r2SCAN meta-GGA predicts that Sc5Se7 (C2/m) has a distance to the convex hull of 67 meV atom⁻¹, an atomisation energy per atom of 5.05 eV atom⁻¹, a DOS at the Fermi level of 0.23 per eV per atom, an unenhanced Sommerfeld coefficient γ of 6.6 mJ/(mol K²) and a calculated density of 4.84 g/cm3.
r2SCAN meta-GGA predicts that Sc4Ru3Pt (R-3m) has a distance to the convex hull of 0.0 meV atom⁻¹, an atomisation energy per atom of 5.91 eV atom⁻¹, a DOS at the Fermi level of 0.47 per eV per atom, an unenhanced Sommerfeld coefficient γ of 8.88 mJ/(mol K²), a calculated density of 8.53 g/cm3 and a formation enthalpy with spin-orbit coupling of -0.822 eV atom⁻¹.
r2SCAN meta-GGA gives GaZr4C2 (Cmcm) a distance to the convex hull of 30 meV atom⁻¹, an atomisation energy per atom of 6.66 eV atom⁻¹, a DOS at the Fermi level of 0.47 per eV per atom, an unenhanced Sommerfeld coefficient γ of 7.70 mJ/(mol K²) and a calculated density of 6.60 g/cm3.
r2SCAN meta-GGA predicts that GaAu8Sc2 (Immm) has a distance to the convex hull of 63 meV atom⁻¹, an atomisation energy per atom of 3.97 eV atom⁻¹, a DOS at the Fermi level of 0.27 per eV per atom, an unenhanced Sommerfeld coefficient γ of 7.0 mJ/(mol K²), a calculated density of 14.45 g/cm3 and a formation enthalpy with spin-orbit coupling of -0.506 eV atom⁻¹.
r2SCAN meta-GGA gives Ni4Pd5 (Immm) a distance to the convex hull of 30 meV atom⁻¹, an atomisation energy per atom of 4.33 eV atom⁻¹, a DOS at the Fermi level of 0.96 per eV per atom, an unenhanced Sommerfeld coefficient γ of 20.25 mJ/(mol K²) and a calculated density of 10.66 g/cm3.
r2SCAN meta-GGA predicts that Ta4SiSe8 (F-43m) has a distance to the convex hull of 130 meV atom⁻¹, an atomisation energy per atom of 5.12 eV atom⁻¹, a DOS at the Fermi level of 0.64 per eV per atom, an unenhanced Sommerfeld coefficient γ of 19.5 mJ/(mol K²), a calculated density of 8.17 g/cm3 and a formation enthalpy with spin-orbit coupling of -0.756 eV atom⁻¹.
r2SCAN meta-GGA gives YCoRh2Ga4 (R-3m) a distance to the convex hull of 83 meV atom⁻¹, an atomisation energy per atom of 4.50 eV atom⁻¹, a DOS at the Fermi level of 0.40 per eV per atom, an unenhanced Sommerfeld coefficient γ of 7.44 mJ/(mol K²) and a calculated density of 8.27 g/cm3.
r2SCAN meta-GGA predicts that PtYLa (P4/nmm) has a distance to the convex hull of 39 meV atom⁻¹, an atomisation energy per atom of 5.50 eV atom⁻¹, a DOS at the Fermi level of 1.12 per eV per atom, an unenhanced Sommerfeld coefficient γ of 7.92 mJ/(mol K²), a calculated density of 8.37 g/cm3 and a formation enthalpy with spin-orbit coupling of -0.913 eV atom⁻¹.
r2SCAN+rVV10 predicts that Sn4MgTe5 (R-3m) has a distance to the convex hull of 26 meV atom⁻¹, an atomisation energy per atom of 3.23 eV atom⁻¹, a DOS at the Fermi level of 0.002 per eV per atom, an unenhanced Sommerfeld coefficient γ of 0.04 mJ/(mol K²), a calculated density of 6.15 g/cm3 and a formation enthalpy with spin-orbit coupling of -0.394 eV atom⁻¹.
r2SCAN meta-GGA gives Zn4AuPd2 (I4/mmm) a distance to the convex hull of 59 meV atom⁻¹, an atomisation energy per atom of 2.87 eV atom⁻¹, a DOS at the Fermi level of 0.28 per eV per atom, an unenhanced Sommerfeld coefficient γ of 4.62 mJ/(mol K²), a calculated density of 10.08 g/cm3 and a formation enthalpy with spin-orbit coupling of -0.374 eV atom⁻¹.
r2SCAN meta-GGA predicts that AuSc3C (I4/mcm) has a distance to the convex hull of 0.0 meV atom⁻¹, an atomisation energy per atom of 5.38 eV atom⁻¹, a DOS at the Fermi level of 0.87 per eV per atom, an unenhanced Sommerfeld coefficient γ of 10.20 mJ/(mol K²), a calculated density of 6.40 g/cm3 and a formation enthalpy with spin-orbit coupling of -0.782 eV atom⁻¹.
r2SCAN meta-GGA gives PdIr2RhLa6 (R3) a distance to the convex hull of 42 meV atom⁻¹, an atomisation energy per atom of 5.44 eV atom⁻¹, a DOS at the Fermi level of 0.66 per eV per atom, an unenhanced Sommerfeld coefficient γ of 15.6 mJ/(mol K²), a calculated density of 7.81 g/cm3 and a formation enthalpy with spin-orbit coupling of -0.683 eV atom⁻¹.
r2SCAN meta-GGA predicts that InRhHf (P-62m) has a distance to the convex hull of 46 meV atom⁻¹, an atomisation energy per atom of 5.41 eV atom⁻¹, a DOS at the Fermi level of 0.46 per eV per atom, an unenhanced Sommerfeld coefficient γ of 3.24 mJ/(mol K²), a calculated density of 11.92 g/cm3 and a formation enthalpy with spin-orbit coupling of -0.676 eV atom⁻¹.
r2SCAN meta-GGA predicts that Ta4RhSi (P4/mcc) has a distance to the convex hull of 98 meV atom⁻¹, an atomisation energy per atom of 7.41 eV atom⁻¹, a DOS at the Fermi level of 1.01 per eV per atom, an unenhanced Sommerfeld coefficient γ of 14.28 mJ/(mol K²), a calculated density of 14.25 g/cm3 and a formation enthalpy with spin-orbit coupling of -0.440 eV atom⁻¹.
r2SCAN meta-GGA gives Ni7Mg2Ca3 (R-3m) a distance to the convex hull of 68 meV atom⁻¹, an atomisation energy per atom of 3.59 eV atom⁻¹, a DOS at the Fermi level of 0.72 per eV per atom, an unenhanced Sommerfeld coefficient γ of 20.4 mJ/(mol K²) and a calculated density of 5.12 g/cm3.
r2SCAN meta-GGA predicts that Zr5ScP6 (C2/m) has a distance to the convex hull of 28 meV atom⁻¹, an atomisation energy per atom of 5.96 eV atom⁻¹, a DOS at the Fermi level of 0.41 per eV per atom, an unenhanced Sommerfeld coefficient γ of 11.5 mJ/(mol K²) and a calculated density of 5.13 g/cm3.